Calculations on Mg2MnSc2S6 [C2/m] with r²SCAN yield a formation energy relative to the convex hull of 30 meV per atom, an atomization energy per atom of 4.74 eV per atom and a ρ_calc of 3.00 g/cc.

With r²SCAN, we obtain for Sc3Ru2RhGa3 [P-62m] an absolute value of eQV_zz/h at the gallium nucleus of 22.4 MHz and a position of the highest-frequency peak in the gallium NQR spectrum of 11.2 MHz.

Calculations on BaAuGa [P-6m2] with r²SCAN yield an unscreened free-carrier plasma energy ħω_p of 4.03 eV, a minimum unscreened ħω_p over polarizations of 2.09 eV, a position of the lowest plasmon resonance of 7.85 eV, a plasmonic FOM (−Re ε/Im ε) at 633 nm of 0.60, a solar energy absorption of an opaque layer of 39 % and a daylight transmission at 10 nm thickness of 41 %.

With r²SCAN, we obtain for Hf4AuGa3 [Pmm2] a resistivity × MFP, worst axis of 46.6 ×10⁻¹⁶ Ω m².

Calculations on amorphous Sb27Se65Sn8 with r2SCAN+rVV10 (remark: a learned potential made the glass) yield a density d of 5.15 g/cc.

Calculations on Ba2LaAg3O6 [P4/mmm] with r²SCAN yield a daylight transmission at 10 nm thickness of 90 %, a bandwidth of hyperbolic dispersion of 1.01 eV and an absorptive part ε2 of the interband dielectric function averaged from 800 to 2500 nm of 0.56.

With r²SCAN, we obtain for BaPd(SeO3)2 [C2/c] an elastic constant C11 of 39.1 GPa, an elastic constant C12 of 30.9 GPa, an elastic constant C13 of 39.8 GPa, an elastic constant C22 of 81.1 GPa, an elastic constant C23 of 45.7 GPa and an elastic constant C33 of 84.7 GPa.

With HSE, we obtain for V5W3 [Cmmm] (on the lattice of Ta5W3) a DOS within ~0.2 eV of EF of 1.175 states/eV per atom.